| Formula | Space group | System | Functional | Remark | Result |
|---|---|---|---|---|---|
| Sc4Co3Ru | P4/mmm | - | r2SCAN | - | Sc–Co nearest-neighbor distance 2.70 Å; Sc–Ru nearest-neighbor distance 2.74 Å |
| K4ZnAs2 | R-3m, no. 166 | - | r2SCAN+rVV10 | - | square root of the per-axis mean-square displacement (MSD) of K at 0 K 0.071 Å; square root of the per-axis mean-square displacement (MSD) of Zn at 0 K 0.053 Å; square root of the per-axis mean-square displacement (MSD) of As at 0 K 0.054 Å |
| Co2Ni9As | P4/mmm | -0.8% biaxial strain in the (001) plane | r2SCAN | - | DOS within ~0.4 eV of EF 0.955 states/eV per atom; spin polarization near EF -65.78 %; largest atomic spin magnetic moment 2.018 μB |
| MgP2 | I4122, no. 98 | - | r2SCAN | - | mass density 2.21 g/cc; formation energy with respect to competing phases 65 meV/atom; cohesive energy Ec 3.30 eV per atom |
| pyrite-type NiAs2 | Pa-3 | - | r2SCAN | - | net spin moment 0.00 Bohr magnetons per atom |
| cubic HfO2 (110)/Ca2Ta2O7 (110) stack | - | - | r2SCAN+rVV10 with HSE06 band edges | - | barrier height for holes going from the film to the substrate -1.35 eV; barrier height for electrons going from the substrate to the film 0.370 eV |
| Bi6CdNb3O18 | P1, no. 1 | - | r2SCAN | - | calculated band gap Eg 0.44 eV |
| C9H16ClNO5 | P-1, no. 2 | - | HSE06 | - | calculated band gap Eg 4.75 eV |
| ordered LaAs0.5Sb0.5 | R-3m, no. 166 | P atom occupying an As lattice site (PAs), site fraction 1/7 | N12-SX | doubtful: the average over energy may be far from the value at the Fermi level itself, and can even change the other way | DOS within ~0.4 eV of EF 0.104 states/eV per atom |
| Ti4AuZn5 | C2/m, no. 12 | - | r2SCAN | - | DOS(EF) 0.59 per eV per atom |
| WMoTiC3 | P-6 | - | HSE06 | without LO-TO splitting | highest phonon wavenumber at q = 0 (without LO–TO splitting) 680 cm-1 |
| Y5FeAu2 | Pbam | - | r2SCAN | - | Y 4d orbital occupancy per atom 2.1; EF-referenced center of mass of the occupied Y 4d partial DOS -1.62 eV; Fe 3d orbital occupancy per atom 7.0; EF-referenced center of mass of the occupied Fe 3d partial DOS -1.48 eV; Au 5d orbital occupancy per atom 9.6; EF-referenced center of mass of the occupied Au 5d partial DOS -5.08 eV |